{"formula": "glassy Hf₀.₇La₀.₂₃Y₀.₀₇OxNy (N/(N+O) = 0.43)", "xc": "r2SCAN+rVV10", "remark": "a learned potential made the glass", "minimum thermal conductivity at 300 K (Cahill-Pohl model) [W/(m K)]": 0.79, "Cahill–Pohl κ_min(T → ∞) [W/(m K)]": 0.86, "longitudinal sound velocity [km s⁻¹]": 4.52, "transverse acoustic velocity [km s⁻¹]": 2.33}
{"formula": "amorphous Ta64Zr20Ti16 oxide", "xc": "r2SCAN+rVV10", "remark": "a learned potential made the glass", "minimum thermal conductivity at 300 K (Cahill-Pohl model) [W/(m K)]": 0.87, "Cahill–Pohl κ_min(T → ∞) [W/(m K)]": 0.96, "longitudinal sound velocity [km s⁻¹]": 4.61, "transverse acoustic velocity [km s⁻¹]": 2.47}
{"formula": "glassy S₅₈Sb₂₄Ge₁₈", "xc": "r2SCAN+rVV10", "remark": "a learned potential made the glass; its conductivities tend to be high", "minimum thermal conductivity at 300 K (Cahill-Pohl model) [W/(m K)]": 0.33, "Cahill–Pohl κ_min(T → ∞) [W/(m K)]": 0.34, "longitudinal sound velocity [km s⁻¹]": 2.63, "transverse acoustic velocity [km s⁻¹]": 1.44}
{"formula": "glassy Y₂O₃/Al₂O₃-doped SiO₂ (10.5 mol% Y₂O₃ and 5.8 mol% Al₂O₃)", "xc": "r2SCAN+rVV10", "remark": "a learned potential made the glass", "minimum thermal conductivity at 300 K (Cahill-Pohl model) [W/(m K)]": 1.0, "Cahill–Pohl κ_min(T → ∞) [W/(m K)]": 1.2, "longitudinal sound velocity [km s⁻¹]": 5.59, "transverse acoustic velocity [km s⁻¹]": 3.26}
{"formula": "glassy Si₀.₀₅B₀.₁₅C₀.₈ (mass density 2.049 g cm⁻³)", "xc": "r2SCAN+rVV10", "remark": "a learned potential made the glass", "minimum thermal conductivity at 300 K (Cahill-Pohl model) [W/(m K)]": 1.7, "Cahill–Pohl κ_min(T → ∞) [W/(m K)]": 2.8, "longitudinal sound velocity [km s⁻¹]": 11.1, "transverse acoustic velocity [km s⁻¹]": 6.37}
{"formula": "glassy Al₂O₃-doped Ta₂O₅ (17 mol% Al₂O₃)", "xc": "r2SCAN+rVV10", "remark": "a learned potential made the glass", "minimum thermal conductivity at 300 K (Cahill-Pohl model) [W/(m K)]": 0.76, "Cahill–Pohl κ_min(T → ∞) [W/(m K)]": 0.81, "longitudinal sound velocity [km s⁻¹]": 3.95, "transverse acoustic velocity [km s⁻¹]": 2.22}
{"formula": "glassy Se₇₃Si₁₆Te₁₁", "xc": "r2SCAN+rVV10", "remark": "a learned potential made the glass; its conductivities tend to be high", "minimum thermal conductivity at 300 K (Cahill-Pohl model) [W/(m K)]": 0.25, "Cahill–Pohl κ_min(T → ∞) [W/(m K)]": 0.25, "longitudinal sound velocity [km s⁻¹]": 2.16, "transverse acoustic velocity [km s⁻¹]": 1.15}
{"formula": "glassy Al₂O₃-SnO₂-In₂O₃ (28.1 mol% Al₂O₃ and 20 mol% In₂O₃, balance SnO₂)", "xc": "r2SCAN+rVV10", "remark": "a learned potential made the glass", "minimum thermal conductivity at 300 K (Cahill-Pohl model) [W/(m K)]": 1.1, "Cahill–Pohl κ_min(T → ∞) [W/(m K)]": 1.2, "longitudinal sound velocity [km s⁻¹]": 5.68, "transverse acoustic velocity [km s⁻¹]": 2.94}
{"formula": "glassy Zr₀.₈₄Hf₀.₁La₀.₀₆OxNy (N/(N+O) = 0.08)", "xc": "r2SCAN+rVV10", "remark": "a learned potential made the glass", "minimum thermal conductivity at 300 K (Cahill-Pohl model) [W/(m K)]": 0.99, "Cahill–Pohl κ_min(T → ∞) [W/(m K)]": 1.1, "longitudinal sound velocity [km s⁻¹]": 5.53, "transverse acoustic velocity [km s⁻¹]": 2.84}
{"formula": "glassy ZnO-Ga₂O₃-In₂O₃-ZrO₂ (25.5 mol% ZrO₂, 19.5 mol% Ga₂O₃ and 14.8 mol% In₂O₃, balance ZnO)", "xc": "r2SCAN+rVV10", "remark": "a learned potential made the glass", "minimum thermal conductivity at 300 K (Cahill-Pohl model) [W/(m K)]": 0.95, "Cahill–Pohl κ_min(T → ∞) [W/(m K)]": 1.1, "longitudinal sound velocity [km s⁻¹]": 5.22, "transverse acoustic velocity [km s⁻¹]": 2.63}
{"formula": "glassy Te₃₈Se₃₅Ge₂₇", "xc": "r2SCAN+rVV10", "remark": "a learned potential made the glass; its conductivities tend to be high", "minimum thermal conductivity at 300 K (Cahill-Pohl model) [W/(m K)]": 0.25, "Cahill–Pohl κ_min(T → ∞) [W/(m K)]": 0.25, "longitudinal sound velocity [km s⁻¹]": 2.22, "transverse acoustic velocity [km s⁻¹]": 1.22}
{"formula": "glassy HfO₂-La₂O₃-SiO₂-Al₂O₃ (28.6 mol% SiO₂, 19.5 mol% La₂O₃ and 10.4 mol% Al₂O₃, balance HfO₂)", "xc": "r2SCAN+rVV10", "remark": "a learned potential made the glass", "minimum thermal conductivity at 300 K (Cahill-Pohl model) [W/(m K)]": 0.89, "Cahill–Pohl κ_min(T → ∞) [W/(m K)]": 0.99, "longitudinal sound velocity [km s⁻¹]": 4.90, "transverse acoustic velocity [km s⁻¹]": 2.61}
{"formula": "glassy MgO-Al₂O₃-HfO₂ (29.4 mol% HfO₂ and 22.7 mol% Al₂O₃, balance MgO)", "xc": "r2SCAN+rVV10", "remark": "a learned potential made the glass", "minimum thermal conductivity at 300 K (Cahill-Pohl model) [W/(m K)]": 1.2, "Cahill–Pohl κ_min(T → ∞) [W/(m K)]": 1.4, "longitudinal sound velocity [km s⁻¹]": 6.10, "transverse acoustic velocity [km s⁻¹]": 3.28}
{"formula": "glassy Al₂O₃-Y₂O₃-SiO₂-B₂O₃ (29.1 mol% SiO₂, 20.5 mol% Y₂O₃ and 4.3 mol% B₂O₃, balance Al₂O₃)", "xc": "r2SCAN+rVV10", "remark": "a learned potential made the glass", "minimum thermal conductivity at 300 K (Cahill-Pohl model) [W/(m K)]": 1.2, "Cahill–Pohl κ_min(T → ∞) [W/(m K)]": 1.4, "longitudinal sound velocity [km s⁻¹]": 6.54, "transverse acoustic velocity [km s⁻¹]": 3.54}
{"formula": "glassy SiO₂-La₂O₃-ZrO₂ (25 mol% La₂O₃ and 7.5 mol% ZrO₂, balance SiO₂)", "xc": "r2SCAN+rVV10", "remark": "a learned potential made the glass", "minimum thermal conductivity at 300 K (Cahill-Pohl model) [W/(m K)]": 0.87, "Cahill–Pohl κ_min(T → ∞) [W/(m K)]": 0.96, "longitudinal sound velocity [km s⁻¹]": 4.90, "transverse acoustic velocity [km s⁻¹]": 2.62}
{"formula": "amorphous Hf67Sc33 oxide", "xc": "r2SCAN+rVV10", "remark": "a learned potential made the glass", "minimum thermal conductivity at 300 K (Cahill-Pohl model) [W/(m K)]": 0.96, "Cahill–Pohl κ_min(T → ∞) [W/(m K)]": 1.1, "longitudinal sound velocity [km s⁻¹]": 5.02, "transverse acoustic velocity [km s⁻¹]": 2.59}